Computed values

Q: What does r2SCAN with HSE06 band edges give for an Ag antisite on the Ga site in trigonal Ag₂GaAlO₄ in P3̄m1, no. 164?
A: The number of unpaired electrons per defect of charge +2 is 0.00, the number of unpaired electrons per defect of charge +1 is 1, the number of unpaired electrons per defect of charge 0 is 2 and the number of unpaired electrons per defect of charge -1 is 1.

Task: estimate the r2SCAN+rVV10 result for monoclinic RbAmCl₆ in C2/m, no. 12.
Answer: energy above the convex hull 94 meV atom⁻¹, E_coh 3.18 eV/atom, mass density 3.77 g cm⁻³ and formation energy per atom including spin-orbit coupling -1.825 eV/atom

Q: What does DFT (r2SCAN) give for monoclinic ScMgZr₄ in P2₁/m, no. 11?
A: The Mg quadrupolar coupling constant CQ (absolute value) is 3.82 MHz and the highest NQR transition frequency for Mg is 1.06 MHz.

Q: What does r2SCAN+rVV10 give for HgCd3Te4 in P-4m2 (at 300 K)?
A: The frequency below which phonons contribute 50% of κL is 30 cm-1 and the frequency below which phonons contribute 90% of κL is 76 cm-1.

Q: What does r2SCAN+U give for monoclinic ScMo₂O₆ in P2₁, no. 4?
A: The mass density is 5.28 g cm⁻³ and the formation energy ΔEcp relative to the most competing phases is 33 meV atom⁻¹.

Q: What does DFT (r2SCAN) give for monoclinic La₄B₄Cl₅ in C2/m, no. 12?
A: The CIELAB lightness L* is 60, the CIELAB a* (+ red, − green) is -15, the CIE b* is 6 and the CIELAB chroma C* is 16.

Task: estimate the DFT (r2SCAN) result for tetragonal RhPt₂Zn in P4/mmm, no. 123.
Answer: Im ε_inter at ħω = 0.5 eV 116, Im ε_inter at ħω = 0.75 eV 88, Im ε_inter at ħω = 1 eV 51, Im ε_inter at ħω = 1.25 eV 33, Im ε_inter at ħω = 1.5 eV 28 and Im ε_inter at ħω = 2 eV 25

Q: What does DFT (r2SCAN) give for a vacancy of La next to a vacancy of O in hexagonal La2O3 in P-3m1?
A: The binding energy Eb for (V_La-V_O)⁻ from V_La³⁻ + V_O²⁺ (isolated defects minus complex) is 1.43 eV, the binding energy Eb for (V_La-V_O)²⁻ from V_La³⁻ + V_O⁺ (isolated defects minus complex) is 0.80 eV and the binding energy Eb for (V_La-V_O)³⁻ from V_La³⁻ + V_O⁰ (isolated defects minus complex) is -0.03 eV.

Q: What does DFT (PBEsol) give for the rhombohedral Sc₄RhCu₂Ga (101̄0) surface in R3̄m, no. 166 (5.3 Å film)?
A: The work function Φ is 3.45 eV.

Task: estimate the r2SCAN+rVV10 with HSE06 band edges result for a film of ZnO(101̄0) [P6₃mc] on Li₂CeN₂(0001) [P3̄m1].
Answer: valence-band offset (film minus the substrate) -1.30 eV and conduction-band offset (film minus the substrate) -1.46 eV

Task: estimate the r2SCAN+U result for the monoclinic SrMo₂O₂(P₂O₇)₂ (100) surface in P2₁/c, no. 14 (top layer O, then half a plane of O, O, Mo and P).
Answer: outward relaxation of surface O atoms relative to the slab center -0.24 Å

Q: What does DFT (r2SCAN) give for monoclinic Y₆AsP₂S₃ in C2/m, no. 12?
A: The average volume per atom is 22.4 Å3/atom.